According to r²SCAN, SrAg$_{4}$In (space group F$\bar{4}$3m) has a Sr 4d contribution to N(E$_{F}$) in states per eV per Sr atom of 0.41, an Ag 4d contribution to N(E$_{F}$) in states per eV per Ag atom of 0.043, an In 5s contribution to N(E$_{F}$) in states per eV per In atom of 0.062 and an In 5p contribution to N(E$_{F}$) in states per eV per In atom of 1.03. According to r²SCAN, CaZn$_{3}$Al$_{2}$ (space group P6/mmm) has a Ca 3d contribution to N(E$_{F}$) in states per eV per Ca atom of 0.37, a Zn 3d contribution to N(E$_{F}$) in states per eV per Zn atom of 0.013 and an Al 3p contribution to N(E$_{F}$) in states per eV per Al atom of 0.26. At the r²SCAN level, Sc$_{3}$Cu$_{4}$Ge$_{2}$ (space group P$\bar{6}$2m) shows a Sc 3d contribution to N(E$_{F}$) in states per eV per Sc atom of 0.72, a Cu 3d contribution to N(E$_{F}$) in states per eV per Cu atom of 0.14, a Ge 4s contribution to N(E$_{F}$) in states per eV per Ge atom of 0.015 and a Ge 4p contribution to N(E$_{F}$) in states per eV per Ge atom of 0.26. According to r²SCAN, GdPuMn$_{2}$As$_{2}$O$_{2}$ (space group P4mm) has a Gd 5d contribution to N(E$_{F}$) in states per eV per Gd atom of 0.007, a Gd 4f contribution to N(E$_{F}$) in states per eV per Gd atom of 0.011, a Pu 6d contribution to N(E$_{F}$) in states per eV per Pu atom of 0.031, a Pu 5f contribution to N(E$_{F}$) in states per eV per Pu atom of 1.11, a Mn 3d contribution to N(E$_{F}$) in states per eV per Mn atom of 0.020 and an As 4s contribution to N(E$_{F}$) in states per eV per As atom of 0.00. At the r2SCAN+rVV10 level, Nb$_{7}$Se$_{12}$ (space group C2/m) shows a Nb 4d contribution to N(E$_{F}$) in states per eV per Nb atom of 0.98 and a Se 4p contribution to N(E$_{F}$) in states per eV per Se atom of 0.16. According to r²SCAN, Mg$_{3}$Ru$_{2}$IrSn$_{3}$ (space group P$\bar{6}$2m) has a Ru 4d contribution to N(E$_{F}$) in states per eV per Ru atom of 0.83, an Ir 5d contribution to N(E$_{F}$) in states per eV per Ir atom of 0.30, a Sn 5s contribution to N(E$_{F}$) in states per eV per Sn atom of 0.056 and a Sn 5p contribution to N(E$_{F}$) in states per eV per Sn atom of 0.41. At the r²SCAN level, V$_{2}$Pd$_{3}$Au$_{2}$ (space group P$\bar{1}$) shows a V 3d contribution to N(E$_{F}$) in states per eV per V atom of 1.30, a Pd 4d contribution to N(E$_{F}$) in states per eV per Pd atom of 0.37 and an Au 5d contribution to N(E$_{F}$) in states per eV per Au atom of 0.12. At the r²SCAN level, YAg2Zn5 (space group Immm) shows an Y 4d contribution to N(E$_{F}$) in states per eV per Y atom of 0.94, an Ag 4d contribution to N(E$_{F}$) in states per eV per Ag atom of 0.043 and a Zn 3d contribution to N(E$_{F}$) in states per eV per Zn atom of 0.007. According to r²SCAN, TiNbAlC (space group P$\bar{3}$m1) has a Ti 3d contribution to N(E$_{F}$) in states per eV per Ti atom of 0.36, a Nb 4d contribution to N(E$_{F}$) in states per eV per Nb atom of 0.54, an Al 3p contribution to N(E$_{F}$) in states per eV per Al atom of 0.074 and a C 2p contribution to N(E$_{F}$) in states per eV per C atom of 0.036. At the r²SCAN level, TaNi$_{4}$Al$_{3}$ (space group R$\bar{3}$m) shows a Ta 5d contribution to N(E$_{F}$) in states per eV per Ta atom of 0.95, a Ni 3d contribution to N(E$_{F}$) in states per eV per Ni atom of 0.49 and an Al 3p contribution to N(E$_{F}$) in states per eV per Al atom of 0.23. At the r²SCAN level, Pd$_{3}$Bi$_{2}$P (space group Cmcm) shows a Pd 4d contribution to N(E$_{F}$) in states per eV per Pd atom of 0.35, a Bi 6s contribution to N(E$_{F}$) in states per eV per Bi atom of 0.046, a Bi 6p contribution to N(E$_{F}$) in states per eV per Bi atom of 0.60 and a P 3p contribution to N(E$_{F}$) in states per eV per P atom of 0.59. At the r²SCAN level, BaPdCuGa2 (space group P4/nmm) shows a Ba 5d contribution to N(E$_{F}$) in states per eV per Ba atom of 0.45, a Pd 4d contribution to N(E$_{F}$) in states per eV per Pd atom of 0.28, a Cu 3d contribution to N(E$_{F}$) in states per eV per Cu atom of 0.10, a Ga 4s contribution to N(E$_{F}$) in states per eV per Ga atom of 0.054 and a Ga 4p contribution to N(E$_{F}$) in states per eV per Ga atom of 0.58. According to r²SCAN, HfTa2Mn9 (space group R-3m) has a Hf 5d contribution to N(E$_{F}$) in states per eV per Hf atom of 0.56, a Ta 5d contribution to N(E$_{F}$) in states per eV per Ta atom of 0.79 and a Mn 3d contribution to N(E$_{F}$) in states per eV per Mn atom of 0.52. According to r²SCAN, BaCu$_{2}$GaAl$_{2}$ (space group Cmcm) has a Ba 5d contribution to N(E$_{F}$) in states per eV per Ba atom of 0.36, a Cu 3d contribution to N(E$_{F}$) in states per eV per Cu atom of 0.061, a Ga 4s contribution to N(E$_{F}$) in states per eV per Ga atom of 0.014, a Ga 4p contribution to N(E$_{F}$) in states per eV per Ga atom of 0.10 and an Al 3p contribution to N(E$_{F}$) in states per eV per Al atom of 0.27. According to r²SCAN, ErRu2Si2 (space group I4/mmm, tetragonal) has an Er 5d contribution to N(E$_{F}$) in states per eV per Er atom of 0.53, a Ru 4d contribution to N(E$_{F}$) in states per eV per Ru atom of 0.49 and a Si 3p contribution to N(E$_{F}$) in states per eV per Si atom of 0.17. At the r²SCAN level, Tb$_{2}$Rh$_{3}$Ge$_{5}$ (space group Ibam) shows a Tb 5d contribution to N(E$_{F}$) in states per eV per Tb atom of 0.49, a Rh 4d contribution to N(E$_{F}$) in states per eV per Rh atom of 0.58, a Ge 4s contribution to N(E$_{F}$) in states per eV per Ge atom of 0.043 and a Ge 4p contribution to N(E$_{F}$) in states per eV per Ge atom of 0.28.